Computed values

Crystal & Space group & Functional & Nearest-neighbour Fe–Ge distance [angstrom] & Nearest-neighbour Mn–Ge distance [angstrom] & Nearest-neighbour Sc–Ge distance [angstrom] \\
\hline
FeMnSc₂Ge₂ & Ibam & DFT-r2SCAN & 2.59 & 2.60 & 2.74 \\